Formula; Symmetry; Theory; Result
Rh3 Y1; #166; r2SCAN meta-GGA; "unit cell volume (hexagonal axes) 616.3 Å³; number of formula units Z 9"
Al1 Ga1 Te5; #1; PET-OMAD-S+D3(BJ) (machine-learned potential); cell volume V (Z = 1) 198.5 Å³
Bi2 O5 Pb1; #36; r2SCAN meta-GGA; cell volume V (Z = 4) 498.2 Å³
O6 Sn1 Ti2; #58; r2SCANh; unit cell volume (Z = 2) 195.5 Å³